{"compound": "tetragonal Tl3Mn2Cl2F5", "space_group": "#139", "method": "r2SCAN+U+rVV10", "electron density-of-states effective mass [mₑ]": 0.63, "effective density of states at the conduction band edge at room temperature [cm⁻³]": 1.3e+19, "ΔE to next CB (same spin) [eV]": 1.36, "mh [mₑ]": 0.84, "valence band DOS mass [mₑ]": 3.0, "Nv at room temperature [cm⁻³]": 1.3e+20}
{"compound": "triclinic C7H12Cl3NO4S", "space_group": "#2", "method": "r2SCAN+rVV10", "electron density-of-states effective mass [mₑ]": 4.2, "effective density of states at the conduction band edge at room temperature [cm⁻³]": 2.2e+20, "energy offset of the second conduction band from the first [eV]": 0.03, "mh [mₑ]": 13, "valence band DOS mass [mₑ]": 8.1, "Nv at room temperature [cm⁻³]": 5.8e+20}
{"compound": "orthorhombic LiMnO4 (lithium permanganate)", "space_group": "#63", "method": "r²SCAN", "electron density-of-states effective mass [mₑ]": 1.7, "effective density of states at the conduction band edge at room temperature [cm⁻³]": 5.3e+19, "energy offset of the second conduction band from the first [eV]": 0.35, "mh [mₑ]": 2.6, "valence band DOS mass [mₑ]": 3.4, "Nv at room temperature [cm⁻³]": 1.6e+20}
{"compound": "rhombohedral ZnP2N4", "space_group": "#148", "method": "r²SCAN", "electron density-of-states effective mass [mₑ]": 5.3, "effective density of states at the conduction band edge at room temperature [cm⁻³]": 3.1e+20, "energy offset of the second conduction band from the first [eV]": 0.00, "mh [mₑ]": 2.4, "valence band DOS mass [mₑ]": 4.9, "Nv at room temperature [cm⁻³]": 2.8e+20}
{"compound": "triclinic C16H18Cl2N2OZn", "space_group": "#2", "method": "r2SCAN+rVV10", "electron density-of-states effective mass [mₑ]": 7.6, "effective density of states at the conduction band edge at room temperature [cm⁻³]": 5.3e+20, "energy offset of the second conduction band from the first [eV]": 0.05, "mh [mₑ]": 12, "valence band DOS mass [mₑ]": 6.8, "Nv at room temperature [cm⁻³]": 4.4e+20}
{"compound": "monoclinic C9H12N2O5", "space_group": "#4", "method": "r2SCAN+rVV10", "electron density-of-states effective mass [mₑ]": 6.3, "effective density of states at the conduction band edge at room temperature [cm⁻³]": 3.9e+20, "energy offset of the second conduction band from the first [eV]": 0.00, "mh [mₑ]": 12, "valence band DOS mass [mₑ]": 6.6, "Nv at room temperature [cm⁻³]": 4.3e+20}
{"compound": "rhombohedral Li4YNp3S8", "space_group": "#166", "method": "r²SCAN", "electron density-of-states effective mass [mₑ]": 0.43, "effective density of states at the conduction band edge at room temperature [cm⁻³]": 7.2e+18, "ΔE to next CB (same spin) [eV]": 0.01, "E_CBM(opposite spin) − E_CBM [eV]": 0.47, "mh [mₑ]": 0.99, "valence band DOS mass [mₑ]": 2.4}
{"compound": "monoclinic Ca2Nb2O7 (calcium pyroniobate)", "space_group": "#4", "method": "r²SCAN", "electron density-of-states effective mass [mₑ]": 2.0, "effective density of states at the conduction band edge at room temperature [cm⁻³]": 7.1e+19, "energy offset of the second conduction band from the first [eV]": 0.08, "mh [mₑ]": 9.3, "valence band DOS mass [mₑ]": 8.7, "Nv at room temperature [cm⁻³]": 6.4e+20}
{"compound": "rhombohedral Y3O3S", "space_group": "#148", "method": "r²SCAN", "electron density-of-states effective mass [mₑ]": 0.64, "effective density of states at the conduction band edge at room temperature [cm⁻³]": 1.3e+19, "energy offset of the second conduction band from the first [eV]": 0.16, "mh [mₑ]": 3.7, "valence band DOS mass [mₑ]": 12, "Nv at room temperature [cm⁻³]": 9.8e+20}
{"compound": "hexagonal CeUH2Br4", "space_group": "#187", "method": "r2SCAN+rVV10", "electron density-of-states effective mass [mₑ]": 13, "effective density of states at the conduction band edge at room temperature [cm⁻³]": 1.1e+21, "ΔE to next CB (same spin) [eV]": 0.06, "mh [mₑ]": 38, "valence band DOS mass [mₑ]": 19, "Nv at room temperature [cm⁻³]": 2.1e+21}
{"compound": "trigonal NaLi2CoH6", "space_group": "#164", "method": "r²SCAN", "electron density-of-states effective mass [mₑ]": 1.6, "effective density of states at the conduction band edge at room temperature [cm⁻³]": 5e+19, "energy offset of the second conduction band from the first [eV]": 1.73, "mh [mₑ]": 34, "valence band DOS mass [mₑ]": 46, "Nv at room temperature [cm⁻³]": 7.9e+21}
{"compound": "monoclinic C9H11N3O4", "space_group": "#4", "method": "r2SCAN+rVV10", "electron density-of-states effective mass [mₑ]": 6.4, "effective density of states at the conduction band edge at room temperature [cm⁻³]": 4.1e+20, "energy offset of the second conduction band from the first [eV]": 0.00, "mh [mₑ]": 7.1, "valence band DOS mass [mₑ]": 7.2, "Nv at room temperature [cm⁻³]": 4.8e+20}
{"compound": "C15H11Br2CuN2O", "space_group": "P-1", "method": "r2SCAN+rVV10", "electron density-of-states effective mass [mₑ]": 3.8, "effective density of states at the conduction band edge at room temperature [cm⁻³]": 1.9e+20, "energy offset of the second conduction band from the first [eV]": 0.16, "valence band DOS mass [mₑ]": 17, "Nv at room temperature [cm⁻³]": 1.8e+21, "energy separation between the two highest valence bands [eV]": 0.54}
{"compound": "triclinic C17H12BrNO", "space_group": "#2", "method": "r2SCAN+rVV10", "electron density-of-states effective mass [mₑ]": 5.7, "effective density of states at the conduction band edge at room temperature [cm⁻³]": 3.5e+20, "energy offset of the second conduction band from the first [eV]": 0.00, "mh [mₑ]": 4.3, "valence band DOS mass [mₑ]": 3.6, "Nv at room temperature [cm⁻³]": 1.7e+20}
{"compound": "triclinic C11H9Cl2N3O5", "space_group": "#2", "method": "r2SCAN+rVV10", "electron density-of-states effective mass [mₑ]": 13, "effective density of states at the conduction band edge at room temperature [cm⁻³]": 1.2e+21, "energy offset of the second conduction band from the first [eV]": 0.07, "valence band DOS mass [mₑ]": 17, "Nv at room temperature [cm⁻³]": 1.7e+21, "energy separation between the two highest valence bands [eV]": 0.04}
{"compound": "monoclinic CaAgSbTe3", "space_group": "#11", "method": "r2SCAN+rVV10", "electron density-of-states effective mass [mₑ]": 0.63, "effective density of states at the conduction band edge at room temperature [cm⁻³]": 1.3e+19, "energy offset of the second conduction band from the first [eV]": 0.13, "mh [mₑ]": 0.88, "valence band DOS mass [mₑ]": 2.3, "Nv at room temperature [cm⁻³]": 8.7e+19}
{"compound": "trigonal AgC2N3 (silver dicyanamide)", "space_group": "#152", "method": "r2SCAN+rVV10", "electron density-of-states effective mass [mₑ]": 1.3, "effective density of states at the conduction band edge at room temperature [cm⁻³]": 3.7e+19, "energy offset of the second conduction band from the first [eV]": 0.38, "mh [mₑ]": 4.5, "valence band DOS mass [mₑ]": 8.9, "Nv at room temperature [cm⁻³]": 6.6e+20}
{"compound": "CoF3", "space_group": "C222", "method": "r2SCAN+U", "electron density-of-states effective mass [mₑ]": 33, "effective density of states at the conduction band edge at room temperature [cm⁻³]": 4.7e+21, "ΔE to next CB (same spin) [eV]": 0.00, "mh [mₑ]": 12, "valence band DOS mass [mₑ]": 12, "Nv at room temperature [cm⁻³]": 1e+21}
{"compound": "rhombohedral TlInO3", "space_group": "#148", "method": "r²SCAN", "electron density-of-states effective mass [mₑ]": 0.11, "effective density of states at the conduction band edge at room temperature [cm⁻³]": 9.2e+17, "energy offset of the second conduction band from the first [eV]": 3.53, "mh [mₑ]": 3.7, "valence band DOS mass [mₑ]": 13, "Nv at room temperature [cm⁻³]": 1.2e+21}
{"compound": "Rb3TlS3", "space_group": "C2/m", "method": "r2SCAN+rVV10", "electron density-of-states effective mass [mₑ]": 0.40, "effective density of states at the conduction band edge at room temperature [cm⁻³]": 6.5e+18, "energy offset of the second conduction band from the first [eV]": 0.65, "mh [mₑ]": 4.3, "valence band DOS mass [mₑ]": 9.8, "Nv at room temperature [cm⁻³]": 7.7e+20}
{"compound": "monoclinic Ca2VWO6", "space_group": "#12", "method": "r2SCAN+U", "electron density-of-states effective mass [mₑ]": 2.1, "effective density of states at the conduction band edge at room temperature [cm⁻³]": 7.7e+19, "ΔE to next CB (same spin) [eV]": 0.07, "mh [mₑ]": 3.8, "valence band DOS mass [mₑ]": 8.1, "Nv at room temperature [cm⁻³]": 5.8e+20}
{"compound": "MgNiO2", "space_group": "I41/amd", "method": "r2SCAN+U", "electron density-of-states effective mass [mₑ]": 4.3, "effective density of states at the conduction band edge at room temperature [cm⁻³]": 2.2e+20, "ΔE to next CB (same spin) [eV]": 0.06, "mh [mₑ]": 1.8, "valence band DOS mass [mₑ]": 7.5, "Nv at room temperature [cm⁻³]": 5.2e+20}
{"compound": "Li2Sc2PaSe6", "space_group": "C2/m", "method": "r²SCAN", "electron density-of-states effective mass [mₑ]": 1.1, "effective density of states at the conduction band edge at room temperature [cm⁻³]": 2.9e+19, "ΔE to next CB (same spin) [eV]": 0.22, "E_CBM(opposite spin) − E_CBM [eV]": 0.09, "mh [mₑ]": 49, "valence band DOS mass [mₑ]": 14}
{"compound": "Na3Ga(SO4)3", "space_group": "R-3", "method": "r²SCAN", "electron density-of-states effective mass [mₑ]": 0.67, "effective density of states at the conduction band edge at room temperature [cm⁻³]": 1.4e+19, "energy offset of the second conduction band from the first [eV]": 1.43, "mh [mₑ]": 19, "valence band DOS mass [mₑ]": 20, "Nv at room temperature [cm⁻³]": 2.3e+21}
{"compound": "orthorhombic CeIn2WO8", "space_group": "#65", "method": "r²SCAN", "electron density-of-states effective mass [mₑ]": 37, "effective density of states at the conduction band edge at room temperature [cm⁻³]": 5.7e+21, "energy offset of the second conduction band from the first [eV]": 0.01, "mh [mₑ]": 1.1, "valence band DOS mass [mₑ]": 3.8, "Nv at room temperature [cm⁻³]": 1.9e+20}
{"compound": "monoclinic Y2CrO6", "space_group": "#15", "method": "r²SCAN", "electron density-of-states effective mass [mₑ]": 6.6, "effective density of states at the conduction band edge at room temperature [cm⁻³]": 4.2e+20, "energy offset of the second conduction band from the first [eV]": 0.03, "mh [mₑ]": 3.2, "valence band DOS mass [mₑ]": 9.2, "Nv at room temperature [cm⁻³]": 7e+20}
{"compound": "rhombohedral CdPtF6", "space_group": "#148", "method": "r²SCAN", "electron density-of-states effective mass [mₑ]": 6.0, "effective density of states at the conduction band edge at room temperature [cm⁻³]": 3.6e+20, "energy offset of the second conduction band from the first [eV]": 0.42, "mh [mₑ]": 5.0, "valence band DOS mass [mₑ]": 10, "Nv at room temperature [cm⁻³]": 8.5e+20}
{"compound": "monoclinic C2H6NiO6 (nickel formate dihydrate)", "space_group": "#14", "method": "r2SCAN+U+rVV10", "electron density-of-states effective mass [mₑ]": 19, "effective density of states at the conduction band edge at room temperature [cm⁻³]": 2.1e+21, "ΔE to next CB (same spin) [eV]": 0.00, "mh [mₑ]": 30, "valence band DOS mass [mₑ]": 14, "Nv at room temperature [cm⁻³]": 1.3e+21}
{"compound": "orthorhombic Cs2LiAsO4", "space_group": "#36", "method": "r²SCAN", "electron density-of-states effective mass [mₑ]": 0.44, "effective density of states at the conduction band edge at room temperature [cm⁻³]": 7.4e+18, "energy offset of the second conduction band from the first [eV]": 1.41, "mh [mₑ]": 7.7, "valence band DOS mass [mₑ]": 12, "Nv at room temperature [cm⁻³]": 1e+21}
{"compound": "RbPF6", "space_group": "R-3m", "method": "r²SCAN", "electron density-of-states effective mass [mₑ]": 0.59, "effective density of states at the conduction band edge at room temperature [cm⁻³]": 1.1e+19, "energy offset of the second conduction band from the first [eV]": 2.67, "mh [mₑ]": 8.9, "valence band DOS mass [mₑ]": 17, "Nv at room temperature [cm⁻³]": 1.7e+21}
{"compound": "monoclinic NaLi2Sc3S6", "space_group": "#12", "method": "r²SCAN", "electron density-of-states effective mass [mₑ]": 1.7, "effective density of states at the conduction band edge at room temperature [cm⁻³]": 5.6e+19, "energy offset of the second conduction band from the first [eV]": 0.36, "mh [mₑ]": 0.74, "valence band DOS mass [mₑ]": 1.6, "Nv at room temperature [cm⁻³]": 5.2e+19}
{"compound": "Rb3CeNb2O8", "space_group": "P-3m1", "method": "r2SCAN+U", "electron density-of-states effective mass [mₑ]": 1.6, "effective density of states at the conduction band edge at room temperature [cm⁻³]": 5.3e+19, "ΔE to next CB (same spin) [eV]": 0.00, "E_CBM(opposite spin) − E_CBM [eV]": 0.08, "valence band DOS mass [mₑ]": 25, "Nv at room temperature [cm⁻³]": 3.2e+21}